According to r2SCAN, CaHg₃ (P6₃/mmc, hexagonal) has an unscreened free-electron (Drude) plasma energy of 5.96 eV, a lowest principal unscreened plasma frequency of 5.76 eV, a first (lowest) plasmon energy of 6.75 eV, a LSPR quality factor −ε′/ε″ (λ = 633 nm) of 0.41, a solar absorptance α_s (opaque) of 26 % and a visible transmittance T_vis at a film thickness of 10 nm of 24 %.
According to r2SCAN, silicon on the hafnium site paired with fluorine on the oxygen site in HfZrO₄ (Pc, monoclinic) (an ordered alloy) (remark: some electrons of Si_Hf(-2) may be the host's own) has a pairing energy (F_{O}⁺ + Si_{Hf}²⁻ → (F_{O}-Si_{Hf})⁻, isolated defects minus complex) of 0.64 eV.
According to r2SCAN, SrAg₅Cd (I4̄m2, tetragonal) (on the lattice of SrAg5In) has a mean nearest-neighbour distance of 2.848 Å and an average distance from the Cd site to its 10 nearest neighbors of 2.940 Å.
According to r²SCAN+rVV10, RbCa₂Br₅ (Immm, orthorhombic) has a ΔE_hull of 32 meV per atom, a crystal binding energy relative to isolated atoms of 3.80 eV per atom and a ρ of 3.76 g/cm³.
According to r2SCAN, Rh2Zn6Ga (C2/m) has a bulk modulus B_0 of 135 GPa.
According to r²SCAN+rVV10, against HSE06's band edges, antimony on the tellurium site in MgBeTe₂ (Pna2₁, orthorhombic) has a depth of the donor charge transition level from the CBM of 2.81 eV, an energy of the defect's acceptor level (E_VBM = 0) of 0.99 eV, a deepest defect level measured from the nearest band edge of 0.99 eV, an acceptor-related emission peak energy of 2.01 eV and a classical carrier capture barrier ΔE_b of 3.85 eV.
According to r2SCAN, Ca4Au5Si2 (P2/m) has a principal EFG component V_zz at the Si site of -1.12 ×10²¹ V/m².
At the HSE06 level, ZrSiO4 (I41/amd) shows a calculated minimum direct energy gap of 6.73 eV.